Calculated properties

crystal & symmetry & theory & result \\
\hline
tetragonal LaPd₂SnSb & No. 129 & r²SCAN & E_hull 91 meV/atom; crystal binding energy relative to isolated atoms 4.46 eV/atom; total DOS at the Fermi energy 0.59 per eV per atom; γ_bare 6.95 mJ/(mol K²); density ρ 8.54 g/cm^3; ΔE_f with SOC -0.867 eV/atom \\
cubic ScMn₂ & No. 227 & r²SCAN & E_hull 0.0 meV/atom; crystal binding energy relative to isolated atoms 3.63 eV/atom; total DOS at the Fermi energy 0.65 per eV per atom; γ_bare 4.62 mJ/(mol K²); density ρ 4.94 g/cm^3 \\